La2SeF4 (No. 166) by r²SCAN+rVV10 -> unit cell volume (hexagonal axes, Z = 3) 349.0 Å³
SnCd2GeP3As (No. 8) by PBEsol -> conventional cell volume 388.7 Å³, number of formula units Z 2
sodium strontium neptunium sulfide (Na3Sr2NpS6) (No. 12) by r²SCAN+rVV10 -> unit-cell volume 580.1 Å³, number of formula units Z 2
In3Se2S (No. 156) by MACE-MPA-0+D3(BJ) (machine-learned potential) -> unit-cell volume (Z = 2) 350.3 Å³
Co2CaGeP (No. 107) by r2SCAN -> unit-cell volume 150.1 Å³, number of atoms in the cell 10
Sr2CuZn intermetallic (No. 160) by r2SCAN -> unit cell volume (hexagonal axes) 393.7 Å³, number of formula units Z 3, volume per atom 32.81 Å³
Ba2In6Ga3 intermetallic (No. 189) by r2SCAN -> unit cell volume (11 atoms) 305.1 Å³, volume per atom 27.74 Å³
PdPtTe3Se (No. 8) by HSE06+D3(BJ) -> cell volume (Z = 2) 262.2 Å³
InTe (Fm-3m) by SCAN -> unit cell volume (Z = 4) 238.8 Å³, volume per atom 29.85 Å³
BiAsTe3 (No. 160) by r²SCAN+rVV10 -> cell volume V (hexagonal axes, 15 atoms) 474.6 Å³, volume per atom 31.64 Å³
Ba2IrPdIn4 intermetallic (No. 38) by PBEsol -> volume of the conventional unit cell 406.0 Å³, number of formula units Z 2, volume per atom 25.38 Å³
LaCeCu2Sn2 intermetallic (No. 187) by PBEsol -> volume of the conventional unit cell 277.5 Å³, number of formula units Z 2